I41/amd Sn(101) on R-3m RbLuO2(0001)
functional: r2SCAN+rVV10
shortest distance across: 3.83 Å
interface dipole: 2.64 eV

hexagonal AuSn(0001) on top of orthorhombic TiSi(001)
functional: r2SCAN+rVV10
shortest distance across: 2.42 Å
contact potential: 0.788 eV

hexagonal NbSi2(0001) on top of half-Heusler NbFeSb(110)
functional: r2SCAN+rVV10
shortest distance across: 2.31 Å
interface dipole: 0.68 eV

cubic Ir(100) on top of tetragonal K2UO4(001)
functional: r2SCAN+rVV10
shortest distance across: 2.98 Å
interface dipole: 2.37 eV

orthorhombic AuSn4(001) on top of trigonal La2O3(0001)
functional: r2SCAN+rVV10
shortest distance across: 2.12 Å
interface dipole: 0.80 eV

SiO2(110) [I-42d] on top of orthorhombic CsS(101), fit 4
functional: r2SCAN+rVV10
shortest distance across: 2.13 Å

rhombohedral PdCoO2(01-12) on top of cubic GaAs(110)
functional: r2SCAN+rVV10
shortest distance across: 1.90 Å
interface dipole: 0.54 eV

P42/mnm MgF2(100) on Pn-3m SiC2N4(100), fit 2
functional: r2SCAN+rVV10
shortest distance across: 1.63 Å

hexagonal TaS2(0001) on top of cubic CeO2(111)
functional: r2SCAN+rVV10
shortest distance across: 3.03 Å
interface dipole: 0.13 eV

tetragonal WSi2(110) on top of hexagonal MgTe(10-10)
functional: r2SCAN+rVV10
shortest distance across: 2.74 Å
interface dipole: -0.29 eV

SiO2(100) [P4_12_12] on top of cubic GaAs(110)
functional: r2SCAN+rVV10
shortest distance across: 1.83 Å

tetragonal Hf3Si2(110) on top of orthorhombic CdP2(100)
functional: r2SCAN+rVV10
shortest distance across: 2.43 Å
interface dipole: 0.24 eV

Td-TaIrTe4(001) on top of tetragonal CuInSe2(101)
functional: r2SCAN+rVV10
shortest distance across: 2.58 Å
interface dipole: -0.38 eV

cubic NiAl(110) on top of cuprite Cu2O(110)
functional: r2SCAN+rVV10
shortest distance across: 1.85 Å

tetragonal Zr5Te4(100) on top of cubic SiGe(110)
functional: r2SCAN+rVV10
shortest distance across: 2.67 Å
interface dipole: -1.45 eV

hexagonal Ru(0001) on top of trigonal Hf2N2S(0001)
functional: r2SCAN+rVV10
shortest distance across: 2.08 Å
interface dipole: 0.802 eV